Calculated properties

CaPt4Bi12 (Im-3, cubic) by r²SCAN+rVV10 -> electrons per atom (filled shells, Pt 5d) 9.0, band centre from the Fermi level (filled shells, Pt 5d) -3.75 eV, electrons per atom (filled shells, Bi 6s) 1.9, band centre from the Fermi level (filled shells, Bi 6s) -11.15 eV, electrons per atom (filled shells, Bi 6p) 3.2, band centre from the Fermi level (filled shells, Bi 6p) -3.16 eV
TiNbCu2Sn4 (P4mm, tetragonal) by r2SCAN meta-GGA -> electrons per atom (filled shells, Sn 5s) 1.4, band centre from the Fermi level (filled shells, Sn 5s) -7.92 eV, electrons per atom (filled shells, Sn 5p) 2.9, band centre from the Fermi level (filled shells, Sn 5p) -3.56 eV
CaLa5Sn3 (P63/mcm) by r2SCAN meta-GGA -> electrons per atom (filled shells, La 5d) 2.3, band centre from the Fermi level (filled shells, La 5d) -1.57 eV, electrons per atom (filled shells, La 4f) 0.1, band centre from the Fermi level (filled shells, La 4f) -1.13 eV, electrons per atom (filled shells, Sn 5s) 1.4, band centre from the Fermi level (filled shells, Sn 5s) -7.16 eV
Cs2NaMn(CN)6 (P21/c, monoclinic) by r2SCAN meta-GGA -> electrons per atom (filled shells, N 2p) 3.6, band centre from the valence band top (filled shells, N 2p) -3.69 eV
Sr3LaMg4 (P4/mmm, tetragonal) by r2SCAN meta-GGA -> electrons per atom (filled shells, La 5d) 2.9, band centre from the Fermi level (filled shells, La 5d) -1.10 eV, electrons per atom (filled shells, La 4f) 0.1, band centre from the Fermi level (filled shells, La 4f) -0.53 eV
MgMnRhCu (I-4m2, tetragonal) by r2SCAN meta-GGA -> electrons per atom (filled shells, Mn 3d) 5.5, band centre from the Fermi level (filled shells, Mn 3d) -3.28 eV, electrons per atom (filled shells, Rh 4d) 8.8, band centre from the Fermi level (filled shells, Rh 4d) -2.64 eV, electrons per atom (filled shells, Cu 3d) 9.8, band centre from the Fermi level (filled shells, Cu 3d) -3.37 eV
BaMg2AuGa (I4mm, tetragonal) by r2SCAN meta-GGA -> electrons per atom (filled shells, Ga 4p) 3.5, band centre from the Fermi level (filled shells, Ga 4p) -1.47 eV
MnVF5·2H2O (Imma) by r²SCAN+U -> electrons per atom (filled shells, Mn 3d) 5.1, band centre from the valence band top (filled shells, Mn 3d) -2.22 eV, electrons per atom (filled shells, V 3d) 2.9, band centre from the valence band top (filled shells, V 3d) -2.35 eV, electrons per atom (filled shells, O 2p) 5.1, band centre from the valence band top (filled shells, O 2p) -5.31 eV
Rb6BaCl8 (Fm-3m, cubic) by r²SCAN+rVV10 -> electrons per atom (filled shells, Rb 4p) 6.0, band centre from the valence band top (filled shells, Rb 4p) -8.13 eV, electrons per atom (filled shells, Ba 5p) 6.0, band centre from the valence band top (filled shells, Ba 5p) -9.81 eV, electrons per atom (filled shells, Cl 3p) 5.8, band centre from the valence band top (filled shells, Cl 3p) -0.34 eV
(VO)2F4·3H2O (C2/c, monoclinic) by r²SCAN+U+rVV10 -> electrons per atom (filled shells, F 2p) 5.6, band centre from the valence band top (filled shells, F 2p) -4.77 eV
Zr6C3ON2 (C2/m, monoclinic) by r2SCAN meta-GGA -> electrons per atom (filled shells, Zr 4d) 2.6, band centre from the Fermi level (filled shells, Zr 4d) -3.98 eV, electrons per atom (filled shells, C 2p) 3.3, band centre from the Fermi level (filled shells, C 2p) -3.55 eV, electrons per atom (filled shells, O 2p) 5.0, band centre from the Fermi level (filled shells, O 2p) -6.57 eV
Mg3Ir2Al7 (C2/c, monoclinic) by r2SCAN meta-GGA -> electrons per atom (filled shells, Ir 5d) 8.4, band centre from the Fermi level (filled shells, Ir 5d) -3.58 eV, electrons per atom (filled shells, Al 3p) 2.4, band centre from the Fermi level (filled shells, Al 3p) -3.64 eV
ScPd2Ga2 (Pmmn, orthorhombic) by r2SCAN meta-GGA -> electrons per atom (filled shells, Ga 4p) 2.3, band centre from the Fermi level (filled shells, Ga 4p) -3.30 eV
C12H12O3S (P-1, triclinic) by r²SCAN+rVV10 -> electrons per atom (filled shells, S 3p) 4.0, band centre from the valence band top (filled shells, S 3p) -2.73 eV
tavorite lithium iron hydroxyphosphate by r²SCAN+U -> electrons per atom (filled shells, O 2p) 5.1, band centre from the valence band top (filled shells, O 2p) -2.91 eV
Cs2KPdF6 (I4/mmm) by r2SCAN meta-GGA -> electrons per atom (filled shells, Cs 5p) 5.9, band centre from the valence band top (filled shells, Cs 5p) -6.95 eV, electrons per atom (filled shells, K 3p) 6.0, band centre from the valence band top (filled shells, K 3p) -11.87 eV, electrons per atom (filled shells, Pd 4d) 7.9, band centre from the valence band top (filled shells, Pd 4d) -3.12 eV
MgTiV(PO4)3 (Cc, monoclinic) by r²SCAN+U -> electrons per atom (filled shells, Ti 3d) 1.9, band centre from the valence band top (filled shells, Ti 3d) -5.88 eV, electrons per atom (filled shells, V 3d) 3.1, band centre from the valence band top (filled shells, V 3d) -2.52 eV, electrons per atom (filled shells, P 3p) 1.0, band centre from the valence band top (filled shells, P 3p) -7.15 eV
BaZnGaF7 (P21/c, monoclinic) by r2SCAN meta-GGA -> electrons per atom (filled shells, Ba 5p) 5.9, band centre from the valence band top (filled shells, Ba 5p) -9.10 eV, electrons per atom (filled shells, Zn 3d) 10, band centre from the valence band top (filled shells, Zn 3d) -2.57 eV, electrons per atom (filled shells, Ga 4s) 0.4, band centre from the valence band top (filled shells, Ga 4s) -5.78 eV
Ti3Ga2Al (C2/c, monoclinic) by r2SCAN meta-GGA -> electrons per atom (filled shells, Ti 3d) 3.0, band centre from the Fermi level (filled shells, Ti 3d) -1.40 eV, electrons per atom (filled shells, Ga 4s) 1.1, band centre from the Fermi level (filled shells, Ga 4s) -6.69 eV, electrons per atom (filled shells, Ga 4p) 2.4, band centre from the Fermi level (filled shells, Ga 4p) -3.00 eV
Ba4Co2Se4I5 (I4/m, tetragonal) by r²SCAN+rVV10 -> electrons per atom (filled shells, I 5p) 5.7, band centre from the valence band top (filled shells, I 5p) -2.57 eV
HgInAlTe2Se2 (P1, triclinic) by r²SCAN+rVV10 -> electrons per atom (filled shells, Hg 5d) 10, band centre from the valence band top (filled shells, Hg 5d) -6.70 eV, electrons per atom (filled shells, In 5s) 1.1, band centre from the valence band top (filled shells, In 5s) -5.94 eV, electrons per atom (filled shells, In 5p) 1.7, electrons per atom (filled shells, Al 3p) 1.8
KF·2H2O (Pmc21, orthorhombic) by r²SCAN+rVV10 -> electrons per atom (filled shells, K 3p) 6.0, band centre from the valence band top (filled shells, K 3p) -10.03 eV, electrons per atom (filled shells, O 2p) 5.1, band centre from the valence band top (filled shells, O 2p) -2.36 eV, electrons per atom (filled shells, H 1s) 0.4, band centre from the valence band top (filled shells, H 1s) -5.65 eV
BaGeF6 (barium hexafluorogermanate) (R-3m, rhombohedral) by r2SCAN meta-GGA -> electrons per atom (filled shells, Ba 5p) 6.0, band centre from the valence band top (filled shells, Ba 5p) -8.50 eV, electrons per atom (filled shells, Ge 4s) 0.5, band centre from the valence band top (filled shells, Ge 4s) -6.47 eV, electrons per atom (filled shells, Ge 4p) 0.7, band centre from the valence band top (filled shells, Ge 4p) -3.79 eV
BaAuAlGe2 (I4mm, tetragonal) by r2SCAN meta-GGA -> electrons per atom (filled shells, Ge 4s) 1.6, band centre from the Fermi level (filled shells, Ge 4s) -8.14 eV, electrons per atom (filled shells, Ge 4p) 3.0, band centre from the Fermi level (filled shells, Ge 4p) -2.88 eV
Y2OI3 (C2/m, monoclinic) by r²SCAN+rVV10 -> electrons per atom (filled shells, Y 4d) 1.6, band centre from the valence band top (filled shells, Y 4d) -3.86 eV, electrons per atom (filled shells, O 2p) 4.9, band centre from the valence band top (filled shells, O 2p) -5.64 eV, electrons per atom (filled shells, I 5p) 5.3, band centre from the valence band top (filled shells, I 5p) -3.79 eV
Cu3CrF8 (C2, monoclinic) by r²SCAN+U -> electrons per atom (filled shells, Cu 3d) 9.4, band centre from the Fermi level (filled shells, Cu 3d) -3.52 eV, electrons per atom (filled shells, Cr 3d) 3.9, band centre from the Fermi level (filled shells, Cr 3d) -3.83 eV, electrons per atom (filled shells, F 2p) 5.7, band centre from the Fermi level (filled shells, F 2p) -5.69 eV
YPd6Au5 (Cmmm) by r2SCAN meta-GGA -> electrons per atom (filled shells, Y 4d) 2.0, band centre from the Fermi level (filled shells, Y 4d) -3.11 eV, electrons per atom (filled shells, Pd 4d) 9.4, band centre from the Fermi level (filled shells, Pd 4d) -2.26 eV, electrons per atom (filled shells, Au 5d) 9.7, band centre from the Fermi level (filled shells, Au 5d) -4.07 eV
CaRhIn4 (Pmma, orthorhombic) by r2SCAN meta-GGA -> electrons per atom (filled shells, Rh 4d) 8.5, band centre from the Fermi level (filled shells, Rh 4d) -2.48 eV, electrons per atom (filled shells, In 5s) 1.1, band centre from the Fermi level (filled shells, In 5s) -5.70 eV, electrons per atom (filled shells, In 5p) 2.2, band centre from the Fermi level (filled shells, In 5p) -3.05 eV
PdCu5Zn4 (C2/m) by r2SCAN meta-GGA -> electrons per atom (filled shells, Pd 4d) 9.6, band centre from the Fermi level (filled shells, Pd 4d) -3.48 eV, electrons per atom (filled shells, Cu 3d) 9.8, band centre from the Fermi level (filled shells, Cu 3d) -3.23 eV, electrons per atom (filled shells, Zn 3d) 10, band centre from the Fermi level (filled shells, Zn 3d) -7.73 eV
ZrPdCu (I4mm, tetragonal) by r2SCAN meta-GGA -> electrons per atom (filled shells, Zr 4d) 3.1, band centre from the Fermi level (filled shells, Zr 4d) -2.67 eV, electrons per atom (filled shells, Pd 4d) 9.2, band centre from the Fermi level (filled shells, Pd 4d) -3.69 eV, electrons per atom (filled shells, Cu 3d) 9.7, band centre from the Fermi level (filled shells, Cu 3d) -3.30 eV
Tm2Co7B3 (P6/mmm, hexagonal) by r2SCAN meta-GGA -> electrons per atom (filled shells, Tm 5d) 2.3, band centre from the Fermi level (filled shells, Tm 5d) -2.97 eV, electrons per atom (filled shells, Co 3d) 7.8, band centre from the Fermi level (filled shells, Co 3d) -2.46 eV, electrons per atom (filled shells, B 2p) 2.7, band centre from the Fermi level (filled shells, B 2p) -4.16 eV
Nb3V2W2 (C2/m, monoclinic) by r2SCAN meta-GGA -> electrons per atom (filled shells, Nb 4d) 4.3, band centre from the Fermi level (filled shells, Nb 4d) -1.91 eV, electrons per atom (filled shells, V 3d) 3.9, band centre from the Fermi level (filled shells, V 3d) -1.28 eV, electrons per atom (filled shells, W 5d) 5.0, band centre from the Fermi level (filled shells, W 5d) -2.20 eV